Calculated properties

[r²SCAN] ScRhAl in P-62m: unit cell volume (Z = 3) = 152.6 Å³, volume per atom = 16.96 Å³
[SevenNet-l3i5 (machine-learned potential)] strontium lead telluride SrPb₂Te₃ in P3̄m1: unit cell volume = 220.0 Å³, number of atoms in the cell = 6, volume per atom = 36.67 Å³
[LDA] In2GaAs3 in I-4m2: unit cell volume = 309.3 Å³, number of formula units Z = 2, volume per atom = 25.78 Å³
[PBEsol] Al₂As₂InN in I4̄m2: unit cell volume (Z = 2) = 227.6 Å³
[PBEsol] barium magnesium fluoride in R3̄m: unit cell volume (hexagonal axes) = 265.0 Å³, number of formula units Z = 3, volume per atom = 14.72 Å³
[PBEsol] cobalt platinum boride CoPtB in Fmmm: unit cell volume = 251.1 Å³, number of atoms in the cell = 24, volume per atom = 10.46 Å³
[LDA] tungsten platinum sulfide WPtS₄ in P2/m: unit cell volume (Z = 1) = 105.1 Å³
[HISS+SOC] Al₂Cd₃Si₂Sr₂Zn in C2: unit cell volume = 446.3 Å³, number of formula units Z = 2, volume per atom = 22.31 Å³